rhombohedral F₉In₃V₂ (R-3c)
functional: r²SCAN+U
TN: 0.82 K
MFA critical temperature Tc: 19 K
Weiss constant θ: -18 K
magnon bandwidth W: 1.5 meV
highest magnon speed: 0.69 km s⁻¹
velocity of the slowest spin waves: 0.43 km s⁻¹

orthorhombic LaO₁₂Y₇ (111) (I2₁2₁2₁), terminated by 2 O, with 4 O, 2 O and 4 O beneath, from the bulk band edges
functional: hybrid DFT (HSE06)
conduction band minimum below the vacuum level: 1.3 eV

monoclinic ordered CuGaTe₁.₅S₀.₅ (C2)
functional: DFT (r2SCAN)
NLO coefficient d_powder: 106 pm/V
maximum SHG coefficient d for parallel pump and harmonic polarizations: 156 pm/V
Miller's ratio: 0.117 pm/V

tetragonal GeInIr (P4/nmm)
functional: DFT (r2SCAN)
wavelength of the reflectance dip: 560 nm
reflectivity at the dip: 44 %

Ag10Zn2AsP (I4/mmm)
functional: DFT (LDA)
remark: doubtful: it includes the strain energy of another functional's geometry
excess enthalpy over a mechanical mixture of P4/mmm Ag₅ZnP and P4/mmm Ag₅ZnAs: 1.323 meV per atom

orthorhombic AsAuBa (Cmcm)
functional: DFT (r2SCAN)
cell volume per atom: 28 Å^3/atom

orthorhombic Ag₂Se₄Te (Pbam)
functional: r²SCAN+rVV10
density of states at the Fermi level with spin-orbit coupling: 0.52 per eV per atom

orthorhombic KNbO₆SrW (Pmmm)
functional: DFT (r2SCAN)
lowest plasma energy Ep over electric-field directions: 4.15 eV
intermediate-to-maximum principal plasma frequency ratio: 0.84
solar absorptance αs (flat surface): 35 %
daylight transmittance at a film thickness of 10 nm: 94 %
localised surface plasmon Q factor (−ε1/ε2) for 633 nm light: 3.35
optical reflectivity at a wavelength of 633 nm: 77 %

In₀.₈₇₅Al₀.₁₂₅As₀.₃₁₂₅Sb₀.₆₈₇₅/Cd₀.₃₁₂₅Mg₀.₆₈₇₅S₀.₁₂₅Te₀.₈₇₅ heterojunction on MgS₀.₁₈₇₅Te₀.₈₁₂₅(110)
functional: HSE06+SOC
VBO (In₀.₈₇₅Al₀.₁₂₅As₀.₃₁₂₅Sb₀.₆₈₇₅ − Cd₀.₃₁₂₅Mg₀.₆₈₇₅S₀.₁₂₅Te₀.₈₇₅): 1.110 eV
theoretical band gap Eg of In₀.₈₇₅Al₀.₁₂₅As₀.₃₁₂₅Sb₀.₆₈₇₅: 0.199 eV
theoretical band gap Eg of Cd₀.₃₁₂₅Mg₀.₆₈₇₅S₀.₁₂₅Te₀.₈₇₅: 2.292 eV

tetragonal CoNi₂Ti (P4/mmm)
functional: DFT (r2SCAN)
ε2^inter(3 eV): 27
ε2^inter(5 eV): 7.1

orthorhombic GaPSc₂ (Cmcm)
functional: derived from r²SCAN and from the RPA on formation and cohesion (on r²SCAN's orbitals)
absolute difference between the RPA and DFT formation energies: 0.07 eV per atom

monoclinic BCuSSe (Cc), temperature: 300 K
functional: DFT (r2SCAN)
κL,a: 8.0 W m-1 K-1
b-axis lattice thermal conductivity: 7.0 W m-1 K-1
κL along c: 8.8 W m-1 K-1

monoclinic Cr₂Na₂S₆Sn (C2/m)
functional: DFT (r2SCAN)
average chromium spin moment with its induced spin polarisation included: 3 μ_B

tetragonal Ag₂BInS₄ (I-4)
functional: DFT (r2SCAN)
bulk modulus B0: 74 GPa

monoclinic BeCuGaSe₃ (Cc)
functional: r²SCAN+rVV10
density ρ: 5.25 g/cm^3
energy relative to competing phases: 25 meV per atom
cohesive energy: 3.85 eV per atom

cubic NiTeZn (F-43m)
functional: DFT (r2SCAN)
electron-phonon interaction constant lambda: 0.220
electron mean free path (EMFP) at room temperature: 10.01 nm

orthorhombic Co₃Pt₅ (010) (Cmmm), Co₂Pt₂-terminated, with CoPt₃ beneath
functional: DFT (r2SCAN)
work function φ: 5.1 eV

orthorhombic barium metagermanate, Ge-site Sb
functional: r²SCAN with HSE06 band edges
(0/+) charge transition level above the VBM: 3.50 eV
(0/+) charge transition level below the CBM: 1.98 eV
(−/0) charge transition level above the VBM: 3.81 eV
(−/0) charge transition level below the CBM: 1.68 eV

Mg2Rh3Ge2 (R3m)
functional: DFT (r2SCAN)
4d-projected electron count per Rh site in the occupied bands: 8.6
Rh 4d-band center vs. EF (occupied states): -2.54 eV
4s-projected electron count per Ge site in the occupied bands: 1.5
Ge 4s-band center vs. EF (occupied states): -9.23 eV
4p-projected electron count per Ge site in the occupied bands: 3.1
Ge 4p-band center vs. EF (occupied states): -3.68 eV

monoclinic ordered Ba₃AsI₁.₅Cl₀.₅ (C2/m)
functional: r²SCAN+rVV10
plasma frequency: 2.91 eV
vF,rms: 5.75 ×10⁵ m/s
bulk resistivity × electron mean free path: 34.0 ×10⁻¹⁶ Ω m²
minimum plasma energy ħω_p: 2.78 eV
maximum plasma frequency: 2.99 eV
product of resistivity and electron mean free path along the most favourable axis: 32.7 ×10⁻¹⁶ Ω m²

Zr2Au3Al4 (Cmce)
functional: DFT (r2SCAN)
cell volume per atom: 18 Å^3/atom

monoclinic GdO₄V₂ (C2)
functional: hybrid DFT (HSE06)
magnitude of the largest Gd magnetic moment within atomic spheres: 6.85 μ_B
magnitude of the largest V magnetic moment within atomic spheres: 1.84 μ_B

cubic GeHf₂N₄ (Fd-3m)
functional: DFT (r2SCAN)
cell volume per atom: 12 Å^3/atom

monoclinic Ba₂CaMgSe₆Zn₂ (C2/m)
functional: DFT-PBEsol
static εr: 14

orthorhombic AsC₄Ti₆ (Cmcm)
functional: DFT (r2SCAN)
real relative permittivity (n² − k²) at 633 nm: 7.0
absorptive part ε2 of the complex permittivity for 633 nm light: 18

monoclinic In₄Mg₂Y₃ (C2/m)
functional: DFT (r2SCAN)
rigidity modulus: 41.5 GPa
Young's modulus: 101 GPa
transverse contraction ratio: 0.22
density ρ: 5.69 g/cm^3
bulk modulus: 58.8 GPa
universal anisotropic index: 0.34

Sc3Ni2Si3 (Cmcm), (041) surface, no spin
functional: DFT (r2SCAN)
surface energy γ: 1.6 J/m^2

cubic Co₄ZnZr (111) (F-43m), terminated by half a layer of Zn, with Co beneath and, on the other side, terminated by half a layer of Zn, with 3 Co beneath
functional: DFT (r2SCAN)
average surface energy: 2.18 J/m^2
half the trace of the mean surface stress tensor (tensile positive): 1.5 N/m

orthorhombic ordered Mg₀.₅Zn₀.₅ (Cmmm)
functional: DFT (r2SCAN)
electron-phonon interaction constant lambda: 0.462
electron mean free path (EMFP) at room temperature: 13.23 nm

orthorhombic distrontium diphosphate (Sr₂P₂O₇) (Pnma), hole carriers
functional: HSE06+SOC
Seebeck coefficient at 900 K and a carrier concentration of 1e+18 cm⁻³: 760 uV/K
Seebeck coefficient at 900 K and a carrier concentration of 1e+19 cm⁻³: 561 uV/K
Seebeck coefficient at 900 K and a carrier concentration of 1e+20 cm⁻³: 363 uV/K
Seebeck coefficient at 900 K and a carrier concentration of 1e+21 cm⁻³: 169 uV/K

Mg2Sn3O8 (P63mc), electrons
functional: HSE06+SOC
Seebeck coefficient at room temperature and a carrier concentration of 1e+18 cm⁻³: -344 uV/K
Seebeck coefficient at room temperature and a carrier concentration of 1e+19 cm⁻³: -160 uV/K
Seebeck coefficient at room temperature and a carrier concentration of 1e+20 cm⁻³: -43 uV/K

monoclinic Ca₄MgSe₆Sr (C2/m)
functional: SevenNet-0+D3(BJ) (machine-learned potential)
lowest optical phonon frequency at Γ (imaginary shown as negative): 81.13 cm⁻¹